{"compound": "ScAlN2", "space_group": "Pmc21", "method": "r2SCAN meta-GGA", "1D u_rms(Sc) at 0 K [Å]": 0.040, "1D u_rms(Al) at 0 K [Å]": 0.044, "1D u_rms(N) at 0 K [Å]": 0.052}
{"compound": "1L-MoTe₂ in contact with gallium (010)", "method": "r2SCAN+rVV10", "work of adhesion W_adh for rigid separation [J/m2]": 0.623, "interfacial spacing [Å]": 2.72, "contact work function [eV]": 4.85, "VL shift on addition of the two-dimensional layer [eV]": -0.686}
{"compound": "Hf₂CS MAX phase", "method": "r2SCAN meta-GGA", "mean atomic volume [Å³/atom]": 14.8}
{"compound": "βII-lithium zinc orthosilicate(110) surface", "system": "top layer Zn, then O, from the bulk band edges", "method": "HSE06 hybrid DFT", "E_vac − E_CBM [eV]": 1.27}
{"compound": "Ra₄AcIr₃O₁₂", "space_group": "C2/m", "method": "r2SCAN meta-GGA", "n(Ac 6d) per atom summed over filled states": 1.4, "occupied Ac 6d band center relative to the valence band maximum [eV]": -3.85, "n(Ac 5f) per atom summed over filled states": 0.6, "occupied Ac 5f band center relative to the valence band maximum [eV]": -3.14, "n(Ir 5d) per atom summed over filled states": 6.6, "occupied Ir 5d band center relative to the valence band maximum [eV]": -4.09}
{"compound": "GdCuO₂", "system": "film, in (11-20) orientation,, thickness t ≈ 7 Å (ordered-cell indices), Co substitution at the outermost Gd sites", "method": "HISS", "ionization energy [eV]": 6.24}
{"compound": "CdHgOTe", "space_group": "P-4", "system": "+1.5% biaxial strain in the (001) plane, other dimensions held", "method": "MACE-MPA-0+D3(BJ) (machine-learned potential)", "energy difference ΔE with respect to the unstrained lattice [meV/atom]": 4.154, "mean biaxial stress (tension positive) [GPa]": 1.768}
{"compound": "Al₇PAs₆", "space_group": "R3m", "system": "+2% equibiaxial strain in (0001)", "method": "r2SCAN meta-GGA", "theoretical bandgap energy [eV]": 1.68}
{"compound": "zinc-blende aluminium arsenide", "system": "nearest-neighbor V_As–Be_Al pair", "method": "HSE06 hybrid DFT", "metastable double donor level (2+/+) above Ev [eV]": 0.84, "metastable double donor level (2+/+) below Ec [eV]": 1.25, "metastable donor level (+/0) above Ev [eV]": 0.49, "metastable donor level (+/0) below Ec [eV]": 1.60}
{"compound": "Cs₄Au₆Se₅", "space_group": "P31m", "method": "r2SCAN+rVV10", "closest Au–Se contact distance [Å]": 2.43, "closest Cs–Se contact distance [Å]": 3.54}
{"compound": "AuInI4", "space_group": "I-4", "method": "r2SCAN meta-GGA", "lowest optical phonon frequency at Γ (imaginary shown as negative) [cm^-1]": 14.82}
{"compound": "NiIrGe₂", "space_group": "P2₁/m", "method": "r2SCAN meta-GGA", "unscreened free-electron (Drude) plasma energy [eV]": 3.74, "minimum unscreened plasma energy over polarizations [eV]": 2.64, "energy of the lowest plasmon mode [eV]": 20.39, "solar energy absorption of an opaque layer [%]": 47, "visible light transmittance of a 10 nm film [%]": 26, "spectral width of the indefinite-permittivity range [eV]": 0.00}